Computed values

A neutral Ta vacancy in Ta2C in Pnnm (Ta-rich) was studied in DFT-r2SCAN, where its ΔEf equals 5.17 eV.
Within DFT-r2SCAN, Cr₃NiAs₄ in No. 10 is found to have a density of states at the Fermi energy of 0.26 per eV per atom.
CdGaSbSe in R3m (-2% biaxial strain in the (0001) plane) was studied in DFT-HSE06, where its V/N equals 28.1 A^3/atom.
Within DFT (LDA), Mg3SSe2 in Immm (at 2.5 GPa) is found to have a calculated band gap of 1.89 eV.
HgZn3Te4 in I-42m was studied in r2SCAN+rVV10, where its modulus of rigidity (G) equals 22 GPa and its Young's modulus of elasticity equals 56 GPa.
Within DFT-r2SCAN, Pb3TiO5 in P21 is found to have a max. phonon frequency of 777 cm⁻¹, a highest LO phonon frequency at Γ of 777 cm⁻¹, an arithmetic mean of the phonon frequencies of 269 cm⁻¹, a Debye temperature from the mean phonon frequency of 517 K, a maximum phonon gap width Δω_max of 91 cm⁻¹ and a zero-point energy correction of 50.1 meV atom⁻¹.
Within r2SCAN+rVV10 with HSE06 band edges, N on Te's site in BiSiTe3 in R-3 (in the growth that favours it most) is found to have a formation energy with the Fermi level at midgap of 3.13 eV.
CrAgAu₆ in No. 123 was studied in DFT-r2SCAN, where its bare intraband plasma frequency ħω_p equals 5.89 eV, its minimum principal-axis bare plasma energy ħω_p,min equals 5.65 eV, its −Re(ε)/Im(ε) at a wavelength of 633 nm equals 1.3, its solar absorptance at zero transmittance equals 27 %, its daylight transmittance of a 10 nm film equals 39 % and its spectral width of the indefinite-permittivity range equals 0.00 eV.
R-3m Bi2Se3(0001) on P4/nmm SrHBr(001) was studied in r2SCAN+rVV10, where its work of separation (WoS) equals 0.18 J/m2, its d_min (film–substrate) equals 3.51 Å and its interface dipole potential equals -0.10 eV.
WTeBr₉ in No. 11 was studied in r2SCAN+U+rVV10, where its hull distance equals 13 meV atom⁻¹ and its density ρ equals 4.82 g cm⁻³.
Hᵢ in yttrium scandate in No. 185 was studied in r2SCAN with HSE06 band edges (remark: further charges may be stable), where its transition level ε(+/-) measured from the VBM equals 3.08 eV and its transition level ε(+/-) measured down from the CBM equals 1.79 eV.
Within r2SCAN+rVV10 and r2SCAN, ordered Mg₀.₅Cd₀.₅Se in No. 8 is found to have a Froehlich coupling parameter of the electron polaron of 0.601, an e⁻ polaron binding energy of 19 meV, an effective mass of the electron polaron of 0.18 mₑ, a hole Fröhlich coupling constant of 1.48 and a stabilisation energy of the hole polaron of 47 meV.